{"formula": "NiAgF6", "sg": "P-1", "xc": "r2SCAN+U", "largest atomic moment [μB]": 0.55, "magnetisation [T]": 0.00, "lead of parallel spins over the best other order [meV per magnetic atom]": -4}
{"formula": "CeB3C3", "sg": "Pm-3n", "xc": "DFT (PBE)", "largest atomic moment [μB]": 0.87, "magnetisation [T]": 0.20, "size of the spin polarisation at Fermi level [%]": 100, "lead of parallel spins over the best other order [meV per magnetic atom]": 42}
{"formula": "MnF2", "sg": "Pnma", "experiment": "MnF2 (rutile, P42/mnm): ordered moment 5 μB (for Mn)", "xc": "r2SCAN+U+rVV10", "largest atomic moment [μB]": 4.24, "magnetisation [T]": 0.00, "lead of parallel spins over the best other order [meV per magnetic atom]": -10}
{"formula": "alpha-CrO2H", "sg": "R3m", "xc": "r2SCAN+rVV10", "largest atomic moment [μB]": 2.38, "magnetisation [T]": 0.00, "lead of parallel spins over the best other order [meV per magnetic atom]": -15}